Calculations on cubic HfFe5 (F-43m, No. 216) (double counting: fixed, kelvin: 600) with PBEsol+DMFT at 600 K with a fixed double counting, paramagnetic yield a paramagnetic DMFT band gap of 0.0 eV, a largest long-lived local moment along one axis in paramagnetic DMFT of 2.5 μ_B and a largest instantaneous local magnetic moment along one axis from DMFT of 2.76 μ_B.
With PBEsol+DMFT at 600 K, paramagnetic, we obtain for Ba2FeN3 (Cmce) (double counting: following, kelvin: 600) a paramagnetic DMFT band gap of 0.0 eV, a largest long-lived local moment along one axis in paramagnetic DMFT of 1.6 μ_B and a largest instantaneous local magnetic moment along one axis from DMFT of 2.28 μ_B.
Calculations on CaNi2Si (Pmma) (double counting: fixed, kelvin: 600) with PBEsol+DMFT at 600 K with a fixed double counting, paramagnetic yield a paramagnetic DMFT band gap of 0.0 eV, a DMFT mass renormalization of 1.8, a Sommerfeld parameter γ per f.u. in dynamical mean-field theory (DMFT) of 28.9 mJ/(mol K²), a largest long-lived local moment along one axis in paramagnetic DMFT of 0.3 μ_B and a largest instantaneous local magnetic moment along one axis from DMFT of 0.99 μ_B.
Calculations on LaNi4Ga (Cmmm) (double counting: fixed, kelvin: 600) with PBEsol+DMFT at 600 K with a fixed double counting, paramagnetic yield a paramagnetic DMFT band gap of 0.0 eV, a DMFT mass renormalization of 1.3, a Sommerfeld parameter γ per f.u. in dynamical mean-field theory (DMFT) of 6.3 mJ/(mol K²), a largest long-lived local moment along one axis in paramagnetic DMFT of 0.1 μ_B and a largest instantaneous local magnetic moment along one axis from DMFT of 1.01 μ_B.